{"formula": "Cu₂STe (110)", "sg": "I4̄2d", "case": "3.9 Å thick layer", "xc": "PET-OMAD-S (machine-learned potential)", "surface energy per unit area [J/m2]": 0.39}
{"formula": "CaLuSeS", "sg": "R3m", "xc": "optB88-vdW", "lowest optical-branch frequency at the BZ center (negative for an imaginary mode) [1/cm]": 127.1}
{"formula": "PdNi", "sg": "C2/m", "xc": "r²SCAN", "shortest Ni–Ni bond length [Å]": 2.46, "nearest-neighbour bond length d(Ni–Pd) [Å]": 2.58}
{"formula": "Ca2MgAsSb", "sg": "Cmc21", "case": "at 6 GPa", "xc": "GGA-PBEsol", "volume [Å³ per atom]": 24.0}
{"formula": "SnAl₂Rh₅Y₂", "sg": "P4/mbm", "xc": "r²SCAN", "Y-4d N(E_F) per eV per Y atom": 0.093, "Rh-4d N(E_F) per eV per Rh atom": 0.16, "Al-3p N(E_F) per eV per Al atom": 0.082, "Sn-5s N(E_F) per eV per Sn atom": 0.040, "Sn-5p N(E_F) per eV per Sn atom": 0.14}
{"formula": "amorphous Sn0.9Si0.1O2 on 4H-SiC", "xc": "dielectric-dependent PBE0", "remark": "a learned potential made the glass", "calculated band-gap energy of the gate insulator [eV]": 3.471}
{"formula": "Zr5Si2Te", "sg": "I4/mcm", "case": "(101) surface, ending in half a plane of Zr over Zr and Si", "xc": "r²SCAN", "WF [eV]": 3.22}
{"formula": "HfZnLaAs₃", "sg": "P2₁/m", "xc": "r2SCAN+D3(BJ)-ATM", "volume [Å³ per atom]": 22.7}
{"formula": "Na₂PoO₆H₄", "sg": "C2/c", "xc": "r2SCAN+rVV10", "calculated direct gap E_g^dir [eV]": 2.05, "calculated E_g^SOC [eV]": 2.08}
{"formula": "Sn₄Nb₃TaZr₂Hf₂", "sg": "C2", "xc": "r²SCAN", "density of electronic states g(E) within roughly 0.4 eV on either side of the Fermi level [states/eV per atom]": 0.538}
{"formula": "KNaSrBr4", "sg": "Imma", "xc": "HSE06", "calculated direct gap E_g^dir [eV]": 5.24, "calculated E_g^SOC [eV]": 5.16}
{"formula": "Ir₅MnZr₂B₂ (100)", "sg": "P4/mbm", "xc": "r²SCAN", "surface energy per unit area [J/m2]": 2.62}